Computed values

With DFT (r2SCAN), we obtain for Zr4Ru3Zn (Pmmm) a colour CIELAB (L*) of 78, a colour CIELAB (a*) of 2, a colour CIELAB (b*) of 5 and a colour CIELAB (C*) of 5.
With DFT (r2SCAN), we obtain for Ag$_2$MgPd$_6$ (P4$_2$/mnm) a colour CIELAB (L*) of 82, a colour CIELAB (a*) of 0.00, a colour CIELAB (b*) of 6 and a colour CIELAB (C*) of 6.
With DFT (r2SCAN), we obtain for Pd$_3$Pt$_2$Zn$_3$ (Immm) a colour CIELAB (L*) of 83, a colour CIELAB (a*) of -1, a colour CIELAB (b*) of 4 and a colour CIELAB (C*) of 4.
Calculations on ScZr2TiN4 (P2/m) with DFT (r2SCAN) yield a colour CIELAB (L*) of 86, a colour CIELAB (a*) of -3, a colour CIELAB (b*) of 62 and a colour CIELAB (C*) of 62.
Calculations on BaRhZn (P$\bar{6}$m2) with DFT (r2SCAN) yield a colour CIELAB (L*) of 76, a colour CIELAB (a*) of 0.00, a colour CIELAB (b*) of 1 and a colour CIELAB (C*) of 1.
Calculations on LaNi$_4$Sb$_2$ (P4$_2$/mnm) with DFT (r2SCAN) yield a colour CIELAB (L*) of 75, a colour CIELAB (a*) of 1, a colour CIELAB (b*) of 5 and a colour CIELAB (C*) of 5.
With DFT (r2SCAN), we obtain for Zr2BiP (P63/mmc) a colour CIELAB (L*) of 74, a colour CIELAB (a*) of 0.00, a colour CIELAB (b*) of 2 and a colour CIELAB (C*) of 2.
With DFT (r2SCAN), we obtain for MnMo$_3$ (Pm$\bar{3}$n) a colour CIELAB (L*) of 84, a colour CIELAB (a*) of 1, a colour CIELAB (b*) of 2 and a colour CIELAB (C*) of 3.
Calculations on Al$_4$IrPdY$_2$ (Amm2) with DFT (r2SCAN) yield a colour CIELAB (L*) of 78, a colour CIELAB (a*) of 0.00, a colour CIELAB (b*) of 7 and a colour CIELAB (C*) of 7.
Calculations on BaGe$_6$Pd$_{12}$ (R$\bar{3}$m) with DFT (r2SCAN) yield a colour CIELAB (L*) of 78, a colour CIELAB (a*) of -2, a colour CIELAB (b*) of 8 and a colour CIELAB (C*) of 9.
Calculations on Mg3RuAg2In3 (P-62m) with DFT (r2SCAN) yield a colour CIELAB (L*) of 81, a colour CIELAB (a*) of 0.00, a colour CIELAB (b*) of -4 and a colour CIELAB (C*) of 4.
With DFT (r2SCAN), we obtain for AsHf$_2$Zn (P2$_1$/m) a colour CIELAB (L*) of 73, a colour CIELAB (a*) of 2, a colour CIELAB (b*) of 2 and a colour CIELAB (C*) of 3.
With DFT (r2SCAN), we obtain for La$_2$RhSn$_8$ (P4/mmm) a colour CIELAB (L*) of 85, a colour CIELAB (a*) of 0.00, a colour CIELAB (b*) of 3 and a colour CIELAB (C*) of 3.
Calculations on Mo$_4$Nb$_5$ (I4/mmm) with DFT (r2SCAN) yield a colour CIELAB (L*) of 81, a colour CIELAB (a*) of 1, a colour CIELAB (b*) of -2 and a colour CIELAB (C*) of 2.
Calculations on In$_3$Lu$_5$O (I4/mcm) with DFT (r2SCAN) yield a colour CIELAB (L*) of 80, a colour CIELAB (a*) of -3, a colour CIELAB (b*) of 16 and a colour CIELAB (C*) of 16.
With DFT (r2SCAN), we obtain for NiPd5Al6 (Immm) a colour CIELAB (L*) of 68, a colour CIELAB (a*) of 30, a colour CIELAB (b*) of 6 and a colour CIELAB (C*) of 31.
Calculations on As$_4$Pd$_3$ScSr$_2$ (P$\bar{4}$m2) with DFT (r2SCAN) yield a colour CIELAB (L*) of 65, a colour CIELAB (a*) of 0.00, a colour CIELAB (b*) of -3 and a colour CIELAB (C*) of 3.
Calculations on Ba$_2$Nb$_4$O$_9$Ta (P4/mmm) with DFT (r2SCAN) yield a colour CIELAB (L*) of 65, a colour CIELAB (a*) of -6, a colour CIELAB (b*) of 17 and a colour CIELAB (C*) of 18.
Calculations on Au$_4$Pd$_4$Sn (I4/mmm) with DFT (r2SCAN) yield a colour CIELAB (L*) of 80, a colour CIELAB (a*) of 1, a colour CIELAB (b*) of 5 and a colour CIELAB (C*) of 5.
With DFT (r2SCAN), we obtain for O$_6$Ra$_2$SbTl (Fm$\bar{3}$m) a colour CIELAB (L*) of 45, a colour CIELAB (a*) of 0.00, a colour CIELAB (b*) of 0.00 and a colour CIELAB (C*) of 0.00.
With DFT (r2SCAN), we obtain for MgPt2Zn3Si2 (P3m1) a colour CIELAB (L*) of 75, a colour CIELAB (a*) of -1, a colour CIELAB (b*) of -6 and a colour CIELAB (C*) of 6.
With DFT (r2SCAN), we obtain for Ba2YB18 (P4/mmm) a colour CIELAB (L*) of 56, a colour CIELAB (a*) of -3, a colour CIELAB (b*) of -8 and a colour CIELAB (C*) of 8.
Calculations on C$_3$Mo$_2$ScZr (Cm) with DFT (r2SCAN) yield a colour CIELAB (L*) of 76, a colour CIELAB (a*) of -1, a colour CIELAB (b*) of 4 and a colour CIELAB (C*) of 4.
Calculations on Sc$_6$Te$_8$Y (Fm$\bar{3}$m) with r2SCAN+rVV10 yield a colour CIELAB (L*) of 58, a colour CIELAB (a*) of -5, a colour CIELAB (b*) of -5 and a colour CIELAB (C*) of 7.